According to spin-polarised G0W0 from r2SCAN (with PBEsol+U's spin-orbit coupling added), calcite-type FeBO3 (space group R-3c) (start: r²SCAN) has a r2SCAN+G0W0 band gap with SOC of 3.26 eV, a conduction band edge spin splitting (r2SCAN+G0W0 with SOC) of 0.00 eV and a position of the lowest empty d state relative to the CBM from r²SCAN-based G₀W₀ with spin-orbit coupling of 0.00 eV.